- I-43d Sc4C3 (110) on a F-43m LiZnP (110) substrate: r2SCAN+rVV10 work of separation 1.79 J m⁻², shortest interatomic distance across the interface 1.85 Å, interface dipole -1.06 eV
- trigonal Sr3CrTi2O9(10-10) (P-3m1), top layer half a layer of O, then SrTiO, from the bulk band edges: HSE06 surface EA 5.26 eV
- tetragonal Ga4GeSb2Se (I-4): r2SCAN ΔHf -0.28 eV atom⁻¹
- monoclinic InGaZnO4 (P2/m), W(In)-V(Ga) complex, ordered alloy phase: HSE06 (remark: W_In–v_Ga can rearrange into a lower defect) (2+/1+) defect level above the top of the valence band 0.66 eV, (2+/1+) defect level below the bottom of the conduction band 2.32 eV
- tetragonal Sr2CuRuO6 (I4/m): r2SCAN magnetic moment 0.00 μ_B/atom
- cubic KNa2Sb (Fm-3m), (001) biaxial strain, ε = +0.8%: PBEsol volume 28.6 Å^3/atom
- monoclinic Cs3Cu8Se6 (C2/m): r2SCAN 11 component of the elastic stiffness tensor in Voigt notation 65.3 GPa, 12 component of the elastic stiffness tensor in Voigt notation 26.3 GPa, 13 component of the elastic stiffness tensor in Voigt notation 20.0 GPa, 22 component of the elastic stiffness tensor in Voigt notation 78.8 GPa, 23 component of the elastic stiffness tensor in Voigt notation 19.8 GPa, 33 component of the elastic stiffness tensor in Voigt notation 72.6 GPa
- PbAcO2I (P21/m): r2SCAN+rVV10 DOS effective mass md* of the conduction band 0.58 m_e, effective density of states at the conduction band edge at 300 K 1.1e+19 cm^-3, energy difference between the first and second conduction bands 0.66 eV, mh* 2.6 m_e, mh* (DOS) 3.4 m_e, effective density of states at the valence band edge at 300 K 1.6e+20 cm^-3
- triclinic CsCd2MnI8 (P-1): r2SCAN+U+rVV10 ΔHf -0.78 eV atom⁻¹
- orthorhombic Cs2Th2S5 (Cmce): r2SCAN+rVV10 energy separation ΔE to the next valence band 0.00 eV
- kieserite-type NiSeO4·H2O: r2SCAN+U E_hull 0.0 meV/atom, D_calc 3.91 g/cm³; vs measured: density 3.932 g/cm³ (298 K, X-ray density, X-ray powder diffraction)
- rhombohedral Pd4In3Al (R3): r2SCAN 3p-projected electron count per Al site in the occupied bands 2.0, centre of gravity of the occupied Al 3p states with respect to the Fermi energy -3.54 eV
- CeMgPd2As2 (P-3m1): r2SCAN calculated band gap 0.00 eV
- trigonal AcScTeO6 (P312), uniaxially strained by -1% along [0001]: HSE06 ⟨ε⊥⟩ 0.246 %
- trigonal TaV2Ge2C2 (P-3m1): PBEsol ΔHf -0.47 eV atom⁻¹
- delta-Eu2Si2O7 (Pnma): r2SCAN effective density of states at the valence band edge at 300 K 1.2e+20 cm^-3, energy offset ΔE to the next same-spin valence band 0.00 eV, energy offset to the valence-band maximum of the other spin channel 0.60 eV